DFT (LDA) run on Hf3SnO8 in P-4m2 finished: volume of the unit cell (12 atoms) = 128.6 Å³, volume per atom = 10.71 Å³
WC run on SrSi2 in P-3m1 finished: volume of the unit cell (3 atoms) = 69.28 Å³
rVV10 run on monoclinic C12H8AgN5O3 in C2, monoclinic finished: volume of the unit cell (58 atoms) = 626.9 Å³
DFT (r2SCAN) run on BaSrMg2Rh in Pmmn finished: volume of the unit cell = 334.8 Å³, number of atoms in the cell = 10
DFT (r2SCAN) run on hexagonal Cu1 Nd1 Si1 in P63/mmc, hexagonal finished: volume of the unit cell (Z = 2) = 121.8 Å³
DFT (r2SCAN) run on orthorhombic Al2 Ga1 P3 in Cmc21, orthorhombic finished: volume of the unit cell = 491.3 Å³, number of atoms in the cell = 24, volume per atom = 20.47 Å³
DFT-PBEsol run on orthorhombic Cu2 Mg1 S2 Si1 Te2 in Fmm2, orthorhombic finished: volume of the unit cell = 711.3 Å³, number of atoms in the cell = 32, volume per atom = 22.23 Å³
DFT (LDA) run on orthorhombic ordered SnS1.5Te0.5 in Pmc21, orthorhombic finished: volume of the unit cell = 289.2 Å³, number of atoms in the cell = 12, volume per atom = 24.10 Å³
GFN1-xTB (tight binding) run on hexagonal ordered W0.25Mo0.75S2 in P-6m2, hexagonal (remark: doubtful: it relaxed to a cell whose proportions differ from the given one's by over 8%) finished: volume of the unit cell (12 atoms) = 210.7 Å³
DFT-PBEsol run on monoclinic Se5 Te1 Y5 in C2/m, monoclinic finished: volume of the unit cell = 568.7 Å³, number of atoms in the cell = 22
rev-vdW-DF2 run on rhombohedral Sb4 Se3 in R-3m, rhombohedral finished: volume of the unit cell (hexagonal axes) = 614.1 Å³, number of formula units Z = 3
DFT (r2SCAN) run on orthorhombic Pb1 S2 Se2 Zn3 in Cmm2, orthorhombic finished: volume of the unit cell (16 atoms) = 378.7 Å³, volume per atom = 23.67 Å³
DFT (r2SCAN) run on tetragonal Bi1 O1 Sc2 in P4/nmm, tetragonal finished: volume of the unit cell = 149.9 Å³, number of formula units Z = 2, volume per atom = 18.74 Å³
r²SCAN+U run on tetragonal Ba2 Co1 O3 in P4/nmm, tetragonal finished: volume of the unit cell = 207.5 Å³, number of atoms in the cell = 12
DFT (r2SCAN) run on Hf4FeIr3 in I4/mmm finished: volume of the unit cell = 273.4 Å³, number of atoms in the cell = 16, volume per atom = 17.09 Å³
DFT (r2SCAN) run on orthorhombic Cr3 Mg1 N4 in Cmmm, orthorhombic finished: volume of the unit cell = 143.2 Å³, number of atoms in the cell = 16
DFT-PBEsol run on dolomite CaMgC2O6 in R-3 finished: volume of the unit cell (hexagonal axes, Z = 3) = 318.7 Å³, volume per atom = 10.62 Å³
DFT-PBEsol run on CuNiO2 in C2/m (remark: doubtful: it relaxed to a cell whose proportions differ from the given one's by over 8%) finished: volume of the unit cell = 81.02 Å³, number of atoms in the cell = 8
DFT (r2SCAN) run on monoclinic C1 Si3 in C2/m, monoclinic finished: volume of the unit cell (Z = 4) = 239.2 Å³
PET-OMat-S+D3(BJ) (machine-learned potential) run on monoclinic In1 Se2 in C2/m, monoclinic finished: volume of the unit cell (Z = 4) = 307.9 Å³
r²SCAN+SOC run on cubic La1 Mg4 Y1 in F-43m, cubic finished: volume of the unit cell = 651.4 Å³, number of formula units Z = 4
r²SCAN+D4 run on Zr2(OH)2C in R-3m finished: volume of the unit cell (hexagonal axes) = 217.3 Å³, number of atoms in the cell = 21
r²SCAN+rVV10 run on Al2Ge2TeSe in R3m finished: volume of the unit cell (hexagonal axes) = 470.3 Å³, number of formula units Z = 3
DFT (r2SCAN) run on Sc2WO5 in Pbca finished: volume of the unit cell = 720.0 Å³, number of atoms in the cell = 64
DFT (r2SCAN) run on hexagonal Na1 Pd1 in P-6m2, hexagonal finished: volume of the unit cell = 34.28 Å³, number of formula units Z = 1
DFT-PBE run on InGaP2 in P3m1 finished: volume of the unit cell = 189.0 Å³, number of atoms in the cell = 8
DFT-PBEsol run on tetragonal Co2 Ga1 Nb2 P1 in I-42d, tetragonal finished: volume of the unit cell = 345.7 Å³, number of formula units Z = 4, volume per atom = 14.40 Å³
hybrid DFT (HSE06) run on Au8Ag3 in C2/m finished: volume of the unit cell (Z = 2) = 386.6 Å³
DFT-PBEsol run on hexagonal As1 N2 S1 Zr4 in P-6m2, hexagonal finished: volume of the unit cell = 119.6 Å³, number of atoms in the cell = 8
DFT-PBEsol run on orthorhombic Ag2 Ga1 Ni3 in Cmmm, orthorhombic finished: volume of the unit cell (12 atoms) = 155.0 Å³
DFT (r2SCAN) run on orthorhombic N3 Pr1 W1 in Pnma, orthorhombic finished: volume of the unit cell (20 atoms) = 250.6 Å³, volume per atom = 12.53 Å³
DFT (r2SCAN) run on Zr5Ga4Si in Cmcm finished: volume of the unit cell = 755.6 Å³, number of atoms in the cell = 40